DFT results

compound; symmetry; system; functional; longest Pt bond length in the first coordination shell [Å]; εzz (z normal to the (001) plane) [%]
HfTa2Pt2S10; C2/m; +3% biaxial strain in the (001) plane; r2SCAN+D3(BJ); 2.410; -2.958